We ran PBEsol on SrTiNiAs2 (I-4m2) and found that its second-order elastic constant C33 is 86.34 GPa, its second-order elastic constant C44 is 28.79 GPa, its VRH Poisson's ratio is 0.306, its speed of sound (longitudinal, polycrystalline) is 4.433 km s⁻¹, its speed of sound (shear waves, polycrystal) is 2.342 km s⁻¹ and its Debye temperature derived from elastic moduli is 289.4 K.